First-principles data

| crystal | symmetry | case | theory | result |
|---|---|---|---|---|
| hexagonal RuCrBa2O6 | P-6m2 | - | r²SCAN | volume 13.4 Å³ per atom |
| orthorhombic Ir3Sc2Si5 | Ibam | - | r²SCAN | mean Bader basin volume (Sc) 11.2 Å³; mean Bader basin volume (Ir) 25.0 Å³; mean Bader basin volume (Si) 12.0 Å³ |
| monoclinic Sc2NdNa3Te6 | C2/m | Zr_{Nd} defect | r2SCAN+rVV10 with HSE06 band edges | emission width at 300 K (hole capture at charge 0) 0.25 eV |
| orthorhombic perovskite CrLaO3 | - | - | r²SCAN | shear modulus 98 GPa; Young's modulus 250 GPa |
| BaZn3Ga | I4mm | - | r2SCAN-L | density of states within about 0.2 eV of the Fermi level 0.567 states/eV per atom |
| MgGa4Al | P6/mmm | - | r²SCAN | wavelength (dip in reflectance) 450 nm; reflectance (dip in reflectance) 85 % |
| ScAl(BO3)2 | R-3 | - | r²SCAN | density 3.53 g/cm³; energy above competing phases 2 meV/atom; cohesive energy 6.82 eV/atom |
| Ru2VIn | P4/mmm | - | r²SCAN | volume 14.9 Å³ per atom |